## MgPrSn (No. 139)
r2SCAN results
remark: 4f moments left out
total magnetic moment per atom: 0.00 μB/atom

## Cu2Ni2O5 (P2/m)
r²SCAN+U results
total magnetic moment per atom: 0.00 μB/atom

## Co12Rh3Pt (Imm2)
r2SCAN results
total magnetic moment per atom: 1.59 μB/atom

## AgErTe₂ (No. 113)
PBEsol+U results
total magnetic moment per atom: 0.75 μB/atom

## CuMg₄O₅ (No. 12)
r2SCAN results
total magnetic moment per atom: 0.00 μB/atom

## BiCs₃ (No. 225)
r2SCAN results
total magnetic moment per atom: 0.00 μB/atom

## IrNi₆Pd₅ (No. 25)
vdW-DF2 results
total magnetic moment per atom: 0.46 μB/atom

## Ni₃Rh₃Se₈ (No. 166)
r2SCAN results
total magnetic moment per atom: 0.00 μB/atom

## VCu8 (I4/mmm), +1.5% uniaxial strain along [001]
HSE06 results
remark: not the ground state
total magnetic moment per atom: 0.34 μB/atom

## ZrN2O5 (P-1)
r²SCAN+rVV10 results
total magnetic moment per atom: 0.00 μB/atom

## CaCoF6 (R-3m), on the lattice of BaCoF6
HSE06 results
total magnetic moment per atom: 0.62 μB/atom

## Mo₂NaO₈V (No. 12)
r²SCAN+U results
total magnetic moment per atom: 0.17 μB/atom

## Th3P4-type La₃Se₄
r²SCAN+rVV10 results
total magnetic moment per atom: 0.00 μB/atom

## Pu2(CN2)3 (C2/m)
r2SCAN results
total magnetic moment per atom: 0.00 μB/atom

## N₄NpY₂ (No. 55)
r2SCAN results
total magnetic moment per atom: 0.00 μB/atom

## CaZr5C3 (P3m1)
r2SCAN results
remark: the magnetic order is undecided
total magnetic moment per atom: 0.03 μB/atom

## Sr2FeNbO6 (P21/c)
r²SCAN+U results
total magnetic moment per atom: 0.00 μB/atom

## AuGaZr (No. 216)
HSEsol results
total magnetic moment per atom: 0.00 μB/atom

## HfLaO₅Sc (No. 19)
r2SCAN results
total magnetic moment per atom: 0.00 μB/atom

## Li₃O₄W (No. 13)
r2SCAN results
remark: the magnetic order is undecided
total magnetic moment per atom: 0.00 μB/atom

## Hf2SnO6 (P42/mnm)
r2SCAN results
total magnetic moment per atom: 0.00 μB/atom

## Nd₄O₉Sr₃ (No. 12)
r²SCANh results
remark: 4f moments left out
total magnetic moment per atom: 0.00 μB/atom

## Co₅Rh (No. 123), at the lattice parameters of RhCu₅
r²SCAN+rVV10 results
total magnetic moment per atom: 1.74 μB/atom

## Cu₄NiPt₂ (No. 1)
r2SCAN results
total magnetic moment per atom: 0.09 μB/atom